Calculated properties

Task: estimate the r2SCAN result for Ta3Cr3N (Fd-3m).
Answer: magnetic moment per formula unit 0.75 μB

Q: What does r2SCAN give for TiTaO$_{4}$ (Cmmm)?
A: The total magnetic moment per formula unit is 0.80 μB.

Q: What does r2SCAN+rVV10 give for CaCl2 (Fm-3m)?
A: The total spin moment is 0.00 μB/formula unit.

Task: estimate the HSEsol result for Li$_{2}$MgAs$_{2}$ (P-42$_{1}$m).
Answer: total spin moment 0.00 μB/formula unit